Simulation summary

Within GGA-PBEsol, monoclinic PtCu2Al (P2/m) is found to have a cell volume (Z = 1) of 52.08 Å³.
orthorhombic InAl3NAs3 (Pmm2) was studied in MACE-MPA-0 (machine-learned potential), where its conventional cell volume (8 atoms) equals 163.8 Å³.
Within r²SCAN, tetragonal sodium lanthanum titanate (I-42m) is found to have a unit cell volume (20 atoms) of 230.6 Å³.
LaThRu6B4 (P6/mmm) was studied in r²SCAN, where its conventional cell volume equals 162.3 Å³ and its number of atoms in the cell equals 12.
Within GGA-PBEsol, orthorhombic Cd2SnSiP4 (Ama2) is found to have a conventional cell volume of 737.5 Å³ and a number of atoms in the cell of 32.
Within r²SCAN+rVV10, rhombohedral Tl8NpSe6 (R-3) is found to have a volume of the conventional unit cell (hexagonal axes) of 1416 Å³ and a number of formula units Z of 3.
Within r²SCAN+rVV10, Be2(PO4)(OH)·2H2O (P21/c) is found to have a conventional cell volume (60 atoms) of 533.4 Å³.
trigonal Y2ZrRh3 (P-3m1) was studied in r²SCAN+SOC, where its cell volume V (Z = 1) equals 115.1 Å³.
Within PET-OMat-S (machine-learned potential), orthorhombic lithium orthotantalate (Pmn2_1) is found to have a unit-cell volume of 186.2 Å³ and a number of atoms in the cell of 16.
Within r²SCAN, trigonal UTa3C2N2 (P-3m1) is found to have a unit cell volume (8 atoms) of 93.92 Å³.
Within GGA-PBEsol, tetragonal PbTi2HfO6 (P4/mmm) is found to have a unit cell volume (Z = 1) of 113.6 Å³.
Within r²SCAN+rVV10, cubic TiRu7 (Fm-3m) is found to have a unit-cell volume (Z = 4) of 436.5 Å³.
orthorhombic iron(III) fluoride (Amm2) was studied in r²SCAN+U, where its cell volume (Z = 10) equals 571.2 Å³.
Within HSE, orthorhombic barium orthoplumbate (Cmce) is found to have a unit cell volume of 493.1 Å³, a number of atoms in the cell of 28 and a volume per atom of 17.61 Å³.
trigonal CoNi3SiGe (P3m1) was studied in MACE-MPA-0 (machine-learned potential), where its cell volume (6 atoms) equals 67.64 Å³.
Within GGA-PBEsol, FeNi2HgN (P4/mmm) is found to have a volume of the conventional unit cell (5 atoms) of 56.21 Å³.